B2 ruthenium aluminide, Li on the Al site, 1-in-16 replacement by DFT-r2SCAN => density of states within about 0.4 eV of the Fermi level 0.794 states/eV per atom
tetragonal V$_2$GaS$_4$ (I4$_1$/amd), -1% strain applied along the [110] axis by DFT-r2SCAN => density of states within about 0.4 eV of the Fermi level 0.413 states/eV per atom, largest spin moment on one atom 2.055 μB, energy relative to the unstrained cell 0.491 meV/atom, uniaxial stress, positive in tension -0.942 GPa
hexagonal YLuCu$_2$Si$_2$ (P$\bar{6}$m2), at the lattice parameters of LuScCu$_2$Si$_2$ by DFT-r2SCAN => density of states within about 0.4 eV of the Fermi level 0.320 states/eV per atom
tetragonal FeCoSn$_4$ (I422) by BLYP => density of states within about 0.4 eV of the Fermi level 0.764 states/eV per atom, spin polarisation near the Fermi level -35.39 %, largest spin moment on one atom 1.834 μB
CoAl11 (P-3m1), neutral Al vacancy (site 4 of 6), 48-atom cell by HSE12s => density of states within about 0.4 eV of the Fermi level 0.336 states/eV per atom, spin polarisation near the Fermi level 1.88 %, largest spin moment on one atom 1.880 μB
Si3C4 (Imm2), B substituting for C (site 6 of 8), 12.5% B by DFT (LDA) => density of states within about 0.4 eV of the Fermi level 0.057 states/eV per atom
NiAs-type aluminium phosphide (P6$_3$/mmc), Cr on the Al site, 1-in-18 replacement by MS1 => density of states within about 0.4 eV of the Fermi level 0.121 states/eV per atom, spin polarisation near the Fermi level 6.17 %, net spin moment of the cell 2.95 μB, largest spin moment on one atom 2.842 μB
orthorhombic La$_2$Zn$_3$AlGe$_4$ (C222), Ni on the Ge site (site 1 of 3), 1-in-12 replacement by r²SCAN+rVV10 => density of states within about 0.4 eV of the Fermi level 0.332 states/eV per atom
hexagonal Pt$_3$B (P6$_3$22), S on the B site, 1-in-6 replacement by rSCAN => density of states within about 0.4 eV of the Fermi level 0.473 states/eV per atom
trigonal TiPtTe$_4$ (P$\bar{3}$m1), neutral Ti vacancy defect, 24-atom simulation cell by HSE12s => density of states within about 0.4 eV of the Fermi level 0.332 states/eV per atom
monoclinic Ag$_3$InGa$_2$Se$_6$ (C2/m) by DFT-PBEsol => density of states within about 0.4 eV of the Fermi level 0.351 states/eV per atom
hexagonal CaMg$_{14}$Hf (P$\bar{6}$m2), Sn on the Mg site (next to 2 Ca and 10 Mg), 1-in-28 replacement by DFT-PBEsol => density of states within about 0.4 eV of the Fermi level 0.537 states/eV per atom
LaIrSbO6 (P-31c) by BLYP => density of states within about 0.4 eV of the Fermi level 0.495 states/eV per atom, spin polarisation near the Fermi level -41.71 %, largest spin moment on one atom 0.596 μB
trigonal Nb$_6$SnSe$_8$ (P$\bar{3}$), Br on the Se site (6-fold site), 1-in-16 replacement by DFT-HSE06 (remark: doubtful: the average over energy may be far from the value at the Fermi level itself, and can even change the other way) => density of states within about 0.4 eV of the Fermi level 0.199 states/eV per atom
Zr2TaRu6Al3 (Cmmm) by DFT-r2SCAN => density of states within about 0.4 eV of the Fermi level 0.404 states/eV per atom
trigonal Hf$_5$S$_2$Se$_6$Te$_2$ (P3m1), neutral Te vacancy defect (site 2 of 2), 45-atom simulation cell by HSE06+D3(BJ) => density of states within about 0.4 eV of the Fermi level 0.225 states/eV per atom
trigonal In$_4$Al$_2$N$_3$Sb$_3$ (P3m1), at p = 1.5 GPa by rev-vdW-DF2 => density of states within about 0.4 eV of the Fermi level 0.361 states/eV per atom
La3GeSe2 (C2/m), Sb substituting for Ge, 1 in 5 by r²SCAN+SOC => density of states within about 0.4 eV of the Fermi level 0.383 states/eV per atom
Mo2Ru3Co2 (P3m1) by DFT-HSE06 => density of states within about 0.4 eV of the Fermi level 0.577 states/eV per atom, spin polarisation near the Fermi level -5.07 %, largest spin moment on one atom 2.292 μB
Nb3WSi2C6 (P3m1), Al substituting for Si (site 1 of 2), 1 in 6 by DFT-r2SCAN => density of states within about 0.4 eV of the Fermi level 0.391 states/eV per atom
orthorhombic ordered Sn$_{0.5}$Si$_{0.125}$Ge$_{0.375}$ (Pmm2), neutral Sn vacancy defect (site 4 of 4), 32-atom simulation cell by rev-vdW-DF2 => density of states within about 0.4 eV of the Fermi level 0.240 states/eV per atom
D022 VPd3 (I4/mmm), Nb substituting for V, 1 in 8 by DFT-PBEsol (remark: doubtful) => density of states within about 0.4 eV of the Fermi level 0.827 states/eV per atom, spin polarisation near the Fermi level 11.50 %, net spin moment of the cell 2.064 μB, largest spin moment on one atom 0.912 μB
Ag2AuVS4 (I-42m), neutral V-on-Au antisite, 32-atom cell by MS0 => density of states within about 0.4 eV of the Fermi level 0.239 states/eV per atom, spin polarisation near the Fermi level 48.00 %, net spin moment of the cell 4.066 μB, largest spin moment on one atom 1.937 μB
orthorhombic Sr$_4$Ru$_2$CoNiSi$_4$ (Aem2) by r²SCAN+rVV10 => density of states within about 0.4 eV of the Fermi level 0.602 states/eV per atom, energy relative to the I-42m order 9.984 meV/atom
HfZr3Co4Pt4In4 (P-43m), spins tetrahedral by DFT (LDA) => density of states within about 0.4 eV of the Fermi level 0.775 states/eV per atom, largest spin moment on one atom 0.801 μB
tetragonal Fe$_7$Ni (P4/mmm), Co on the Ni site, 1-in-4 replacement by DFT-PBEsol (remark: doubtful) => density of states within about 0.4 eV of the Fermi level 1.363 states/eV per atom, spin polarisation near the Fermi level 8.72 %, net spin moment of the cell 25.72 μB, largest spin moment on one atom 1.719 μB
orthorhombic SrFeGa$_4$ (Pmma) by DFT-HSE06 => density of states within about 0.4 eV of the Fermi level 0.297 states/eV per atom, spin polarisation near the Fermi level -19.66 %, largest spin moment on one atom 2.567 μB
3R-lithium titanium disulfide, Br on the S site, 3.12% Br substitution by DFT-r2SCAN => density of states within about 0.4 eV of the Fermi level 0.516 states/eV per atom
CsCl-type InPd by DFT (LDA) (remark: doubtful) => density of states within about 0.4 eV of the Fermi level 0.361 states/eV per atom
MgCdScN (R3m) by DFT (LDA) => density of states within about 0.4 eV of the Fermi level 0.584 states/eV per atom
HfZr3N4 (P-6m2) by DFT-r2SCAN => density of states within about 0.4 eV of the Fermi level 0.254 states/eV per atom
tetragonal Ti$_4$CuZn (P4/mmm) by DFT-PBEsol => density of states within about 0.4 eV of the Fermi level 0.912 states/eV per atom, highest zone-centre vibration of the computed cell 288.9 cm⁻¹